First-principles data

crystal, space group, system, method, result
Nb, Im-3m, +2% biaxial strain in the (001) plane, SG4, resistivity–mean free path product in the basal plane 4.016 10⁻¹⁶ Ω m²; c-axis resistivity–mean free path product 3.751 10⁻¹⁶ Ω m²; strain-induced change in total energy 9.288 meV atom⁻¹; mean in-plane stress σ∥ (positive = tensile) 3.910 GPa
BaSr, P-3m1, -, r2SCAN, resistivity–mean free path product in the basal plane 31.07 10⁻¹⁶ Ω m²; c-axis resistivity–mean free path product 37.81 10⁻¹⁶ Ω m²
SrCuSi, P-6m2, on the lattice of SrGaSi, r2SCAN, resistivity–mean free path product in the basal plane 11.10 10⁻¹⁶ Ω m²; c-axis resistivity–mean free path product 49.39 10⁻¹⁶ Ω m²
SrZnSn, P6₃/mmc, -, PBEsol, resistivity–mean free path product in the basal plane 75.59 10⁻¹⁶ Ω m²; c-axis resistivity–mean free path product 152.3 10⁻¹⁶ Ω m²; Poisson's ratio (Hill) 0.204; polycrystalline longitudinal elastic wave velocity vl 3.897 km s⁻¹; polycrystalline transverse sound velocity 2.376 km s⁻¹; Debye temperature ΘD from the average sound velocity 260.1 K
YCuP, P-6m2, -, r2SCAN, resistivity–mean free path product in the basal plane 16.29 10⁻¹⁶ Ω m²; c-axis resistivity–mean free path product 16.41 10⁻¹⁶ Ω m²
AgCuAl₄, R-3m, -, PBEsol, resistivity–mean free path product in the basal plane 9.701 10⁻¹⁶ Ω m²; c-axis resistivity–mean free path product 10.76 10⁻¹⁶ Ω m²; Poisson's ratio (Hill) 0.302; polycrystalline longitudinal elastic wave velocity vl 5.890 km s⁻¹; polycrystalline transverse sound velocity 3.134 km s⁻¹; Debye temperature ΘD from the average sound velocity 405.8 K
Pt, -, "(111) biaxial strain, ε = +0.75%", optB86b-vdW, resistivity–mean free path product in the basal plane 3.716 10⁻¹⁶ Ω m²; c-axis resistivity–mean free path product 3.352 10⁻¹⁶ Ω m²; strain-induced change in total energy 1.543 meV atom⁻¹; mean in-plane stress σ∥ (positive = tensile) 2.235 GPa
BaCaCuAl, R3m, -, r2SCAN, resistivity–mean free path product in the basal plane 24.54 10⁻¹⁶ Ω m²; c-axis resistivity–mean free path product 27.99 10⁻¹⁶ Ω m²
TaHfMo4, P-3m1, -, PBEsol, resistivity–mean free path product in the basal plane 7.624 10⁻¹⁶ Ω m²; c-axis resistivity–mean free path product 7.460 10⁻¹⁶ Ω m²; Poisson's ratio (Hill) 0.339; polycrystalline longitudinal elastic wave velocity vl 5.157 km s⁻¹; polycrystalline transverse sound velocity 2.548 km s⁻¹; Debye temperature ΘD from the average sound velocity 335.5 K
ScHfAu₂, I4/mmm, fixed ScHfIr₂ cell, PBEsol, resistivity–mean free path product in the basal plane 6.800 10⁻¹⁶ Ω m²; c-axis resistivity–mean free path product 8.746 10⁻¹⁶ Ω m²
Hf₂Zr₃Rh, R-3m, -, PBEsol, resistivity–mean free path product in the basal plane 15.69 10⁻¹⁶ Ω m²; c-axis resistivity–mean free path product 10.05 10⁻¹⁶ Ω m²; Poisson's ratio (Hill) 0.323; polycrystalline longitudinal elastic wave velocity vl 4.371 km s⁻¹; polycrystalline transverse sound velocity 2.235 km s⁻¹; Debye temperature ΘD from the average sound velocity 271.8 K
CuO, P42/mmc, on the lattice of AgO, PBEsol, resistivity–mean free path product in the basal plane 20.04 10⁻¹⁶ Ω m²; c-axis resistivity–mean free path product 10.55 10⁻¹⁶ Ω m²
CaZn₃Ga, I4mm, -, PBEsol, resistivity–mean free path product in the basal plane 9.837 10⁻¹⁶ Ω m²; c-axis resistivity–mean free path product 10.06 10⁻¹⁶ Ω m²; Poisson's ratio (Hill) 0.315; polycrystalline longitudinal elastic wave velocity vl 4.268 km s⁻¹; polycrystalline transverse sound velocity 2.220 km s⁻¹; Debye temperature ΘD from the average sound velocity 280.8 K
TaHfSi₂P₂, P4mm, -, PBEsol, resistivity–mean free path product in the basal plane 16.84 10⁻¹⁶ Ω m²; c-axis resistivity–mean free path product 56.93 10⁻¹⁶ Ω m²; Poisson's ratio (Hill) 0.269; polycrystalline longitudinal elastic wave velocity vl 5.798 km s⁻¹; polycrystalline transverse sound velocity 3.260 km s⁻¹; Debye temperature ΘD from the average sound velocity 433.3 K